DFT results

Compound  Symmetry  Case  Theory  Remark  Result
brucite Mg(OH)2  P-3m1  electrons  r²SCAN + SOC  -  thermoelectric power (TEP) at 600 K with doping of 1e+18 per cubic centimetre -482 μV/K; thermoelectric power (TEP) at 600 K with doping of 1e+19 per cubic centimetre -287 μV/K; thermoelectric power (TEP) at 600 K with doping of 1e+20 per cubic centimetre -116 μV/K
Pd3Si  No. 62  electrons as charge carriers  r²SCAN + SOC  The undoped crystal's own electrons and holes change the coefficient by 10 μV/K or more up to 10²¹ per cm³ at 300 K, up to 10²¹ at 600 K and up to 10²¹ at 900 K, and the second set's often at heavier doping and lower temperature too. Those values, of which some even have their sign reversed, hang on the overlap, and on giving electrons and holes the same relaxation time  thermoelectric power (TEP) at 600 K with doping of 1e+18 per cubic centimetre -1 μV/K; thermoelectric power (TEP) at 600 K with doping of 1e+19 per cubic centimetre -1 μV/K; thermoelectric power (TEP) at 600 K with doping of 1e+20 per cubic centimetre -2 μV/K; thermoelectric power (TEP) at 600 K with doping of 1e+21 per cubic centimetre -6 μV/K
langasite-type Sr3Al3NbSi2O14  -  electrons as charge carriers  HSE06 + SOC  The electrons are so heavy that they may hop rather than move in bands, which the calculation assumes  thermoelectric power (TEP) at 600 K with doping of 1e+18 per cubic centimetre -798 μV/K; thermoelectric power (TEP) at 600 K with doping of 1e+19 per cubic centimetre -600 μV/K; thermoelectric power (TEP) at 600 K with doping of 1e+20 per cubic centimetre -401 μV/K; thermoelectric power (TEP) at 600 K with doping of 1e+21 per cubic centimetre -196 μV/K
palladium hexafluoroantimonate  No. 2  electrons as charge carriers  r²SCAN + SOC  The undoped crystal's own electrons and holes change the coefficient by 10 μV/K or more up to 10¹⁸ per cm³ at 600 K and up to 10¹⁹ at 900 K, and the second set's often at heavier doping and lower temperature too. Those values hang on the gap, and on giving electrons and holes the same relaxation time. r2SCAN usually makes a gap too narrow. HSE06 gives these bands a gap of 2.87 eV; The electrons are so heavy that they may hop rather than move in bands, which the calculation assumes  thermoelectric power (TEP) at 600 K with doping of 1e+18 per cubic centimetre -676 μV/K; thermoelectric power (TEP) at 600 K with doping of 1e+19 per cubic centimetre -586 μV/K; thermoelectric power (TEP) at 600 K with doping of 1e+20 per cubic centimetre -389 μV/K; thermoelectric power (TEP) at 600 K with doping of 1e+21 per cubic centimetre -184 μV/K
1T-zirconium(IV) telluride  No. 164  mobile holes (h⁺)  HSE06 + SOC  -  thermoelectric power (TEP) at 600 K with doping of 1e+18 per cubic centimetre -29 μV/K; thermoelectric power (TEP) at 600 K with doping of 1e+19 per cubic centimetre -29 μV/K; thermoelectric power (TEP) at 600 K with doping of 1e+20 per cubic centimetre -24 μV/K; thermoelectric power (TEP) at 600 K with doping of 1e+21 per cubic centimetre 23 μV/K
SmCdGa  No. 189  electrons as charge carriers  r²SCAN + SOC  The undoped crystal's own electrons and holes change the coefficient by 10 μV/K or more up to 10²¹ per cm³ at 300 K, up to 10²¹ at 600 K and up to 10²¹ at 900 K, and the second set's often at heavier doping and lower temperature too. Those values hang on the overlap, and on giving electrons and holes the same relaxation time. r2SCAN can close a real gap. In the DFT code and without spin-orbit coupling, HSE06 gives these bands no gap  thermoelectric power (TEP) at 600 K with doping of 1e+18 per cubic centimetre -26 μV/K; thermoelectric power (TEP) at 600 K with doping of 1e+19 per cubic centimetre -26 μV/K; thermoelectric power (TEP) at 600 K with doping of 1e+20 per cubic centimetre -28 μV/K; thermoelectric power (TEP) at 600 K with doping of 1e+21 per cubic centimetre -35 μV/K
La2Hf2O7  Cmc21  electrons  HSE06 + SOC  -  thermoelectric power (TEP) at 600 K with doping of 1e+18 per cubic centimetre -624 μV/K; thermoelectric power (TEP) at 600 K with doping of 1e+19 per cubic centimetre -426 μV/K; thermoelectric power (TEP) at 600 K with doping of 1e+20 per cubic centimetre -229 μV/K; thermoelectric power (TEP) at 600 K with doping of 1e+21 per cubic centimetre -54 μV/K
aluminium trichloride  No. 12  electrons as charge carriers  HSE06 + SOC  -  thermoelectric power (TEP) at 600 K with doping of 1e+18 per cubic centimetre -669 μV/K; thermoelectric power (TEP) at 600 K with doping of 1e+19 per cubic centimetre -471 μV/K; thermoelectric power (TEP) at 600 K with doping of 1e+20 per cubic centimetre -279 μV/K; thermoelectric power (TEP) at 600 K with doping of 1e+21 per cubic centimetre -116 μV/K
calcite-type aluminium orthoborate  No. 167  electrons as charge carriers  r²SCAN + SOC  -  thermoelectric power (TEP) at 600 K with doping of 1e+18 per cubic centimetre -643 μV/K; thermoelectric power (TEP) at 600 K with doping of 1e+19 per cubic centimetre -445 μV/K; thermoelectric power (TEP) at 600 K with doping of 1e+20 per cubic centimetre -252 μV/K; thermoelectric power (TEP) at 600 K with doping of 1e+21 per cubic centimetre -91 μV/K
calcite calcium carbonate  No. 167  mobile holes (h⁺)  r²SCAN + SOC  -  thermoelectric power (TEP) at 600 K with doping of 1e+18 per cubic centimetre 830 μV/K; thermoelectric power (TEP) at 600 K with doping of 1e+19 per cubic centimetre 632 μV/K; thermoelectric power (TEP) at 600 K with doping of 1e+20 per cubic centimetre 434 μV/K; thermoelectric power (TEP) at 600 K with doping of 1e+21 per cubic centimetre 237 μV/K
TiFe  Pm-3m  electrons  HSE06 + SOC  -  thermoelectric power (TEP) at 600 K with doping of 1e+18 per cubic centimetre 5 μV/K; thermoelectric power (TEP) at 600 K with doping of 1e+19 per cubic centimetre 5 μV/K; thermoelectric power (TEP) at 600 K with doping of 1e+20 per cubic centimetre 5 μV/K; thermoelectric power (TEP) at 600 K with doping of 1e+21 per cubic centimetre 4 μV/K
Sn2Nb2O7  C2/m  holes  r²SCAN + SOC  -  thermoelectric power (TEP) at 600 K with doping of 1e+18 per cubic centimetre 607 μV/K; thermoelectric power (TEP) at 600 K with doping of 1e+19 per cubic centimetre 409 μV/K; thermoelectric power (TEP) at 600 K with doping of 1e+20 per cubic centimetre 219 μV/K; thermoelectric power (TEP) at 600 K with doping of 1e+21 per cubic centimetre 77 μV/K